Computed values

When tetragonal NdAgIn₃ (I4mm, No. 107) is calculated with PET-OMat-S (machine-learned potential), the isotropic shear modulus μ (Hill approximation) is 20.32 GPa, the VRH Young's modulus is 54.74 GPa, the elastic stiffness coefficient c11 is 75.13 GPa, the elastic stiffness coefficient c12 is 48.26 GPa, the elastic stiffness coefficient c13 is 49.45 GPa and the elastic stiffness coefficient c33 is 95.46 GPa.
We ran DFT (r2SCAN) on monoclinic K₂Cu₂ThS₄ (C2/m, No. 12) and found that its conduction-band Fröhlich electron–phonon coupling constant is 2.16, its electron polaron binding energy is 69 meV, its polaron mass for electrons is 1.7 m_0, its hole Fröhlich coupling constant is 2.92, its hole-polaron binding energy E_b is 92 meV and its mean energy of the longitudinal polar phonons is 31 meV.
We ran DFT-PBEsol on Rb2SrO2 (P-3m1) (remark: doubtful: the gap is so narrow that the bands may be inverted) and found that its reciprocal of the direction-averaged inverse hole effective mass is 0.535 m_0.
When hexagonal Sc₆OsTe₂ (P-62m, No. 189) is calculated with DFT (r2SCAN), the interband contribution to ε_2 at 3 eV is 14 and the interband contribution to ε_2 at 5 eV is 8.1.
When tetragonal CoIn₂ (P4/mmm, No. 123) is calculated with hybrid DFT (HSE06) (remark: doubtful: it includes the strain energy of another functional's geometry), the enthalpy of formation is 0.18 eV atom⁻¹.
We ran DFT (r2SCAN) on tetragonal CrNi₂Cu (P4/mmm, No. 123) and found that its Néel temperature is 1390 K, its mean-field transition temperature T_MF is 2130 K, its asymptotic Curie temperature is -2430 K, its spin-wave bandwidth is 473 meV and its maximum magnon propagation speed is 150 km/s.
When orthorhombic Sr₃MgO₄ (Pmmm, No. 47) is calculated with r2SCAN+U, the crystallographic density D_x is 4.66 g/cm3.
When the (0001) surface of BaAl2Ti2O8 (P-3) is calculated with DFT (r2SCAN) (remark: may be polar), the specific surface energy is 1.90 J m⁻².
Measurements on unstrained MnAlGe (Cu2Sb type, P4/nmm) find a saturation moment per atom of 0.567 μB. When Cu2Sb-type manganese aluminum germanide (-2% uniaxial deformation along [001]) is calculated with r2SCAN+rVV10, the magnetic moment is 0.77 Bohr magnetons per atom.
When cubic RhIrZnSn (F-43m, No. 216) is calculated with DFT (r2SCAN), the D(E_F) is 0.52 per eV per atom.
We ran r2SCAN+U on triclinic Np₆PuO₁₂ (P-1, No. 2) and found that its D(E_F) is 0.47 per eV per atom.
When monolayer WSe2 on TiS2 is calculated with r2SCAN+rVV10, the unrelaxed work of separation W_sep is 0.301 J m⁻², the vertical distance between the monolayer and the surface is 3.33 Å, the contact work function is 5.93 eV and the sheet-induced vacuum level shift is -0.569 eV.
We ran r2SCAN+rVV10 on SrPd₂(100) (Fd-3m) on Cu₂ZnGeS₄(001) (I-42m) (remark: this method failed a lab check: work of separation) and found that its ideal work of separation is 1.73 J m⁻².
We ran DFT (r2SCAN) on orthorhombic V₄W₃Mo (Pmmm, No. 47) and found that its interband contribution to ε_2 at 0.5 eV is 40, its interband contribution to ε_2 at 0.75 eV is 29, its interband contribution to ε_2 at 1 eV is 27, its interband contribution to ε_2 at 1.25 eV is 25, its interband contribution to ε_2 at 1.5 eV is 26 and its interband contribution to ε_2 at 2 eV is 25.
When monoclinic CrF₅ (chromium(V) fluoride) (P2₁, No. 4) is calculated with r2SCAN+U+rVV10, the m_e* along b is 7.8 m_0.
When Ra3NpO6 (C2/m) is calculated with r2SCAN+U, the minimum neptunium–oxygen bond distance d_min is 2.07 Å and the minimum radium–oxygen bond distance d_min is 2.68 Å.